{"compound": "NaAl(SeO4)2", "space_group": "C2/m", "method": "AFQMC on cohesion (against r2SCAN)", "auxiliary-field quantum Monte Carlo correction to the cohesive energy [eV/atom]": 0.00}
{"compound": "rock-salt magnesium selenide", "space_group": "#225", "method": "AFQMC on cohesion (against r2SCAN)", "auxiliary-field quantum Monte Carlo correction to the cohesive energy [eV/atom]": 0.01}
{"compound": "GaGeAs", "space_group": "#44", "method": "AFQMC on cohesion (against r2SCAN+rVV10)", "auxiliary-field quantum Monte Carlo correction to the cohesive energy [eV/atom]": -0.08}
{"compound": "Ca4Bi2O", "space_group": "#139", "method": "AFQMC on cohesion (against r2SCAN+rVV10)", "auxiliary-field quantum Monte Carlo correction to the cohesive energy [eV/atom]": -0.34}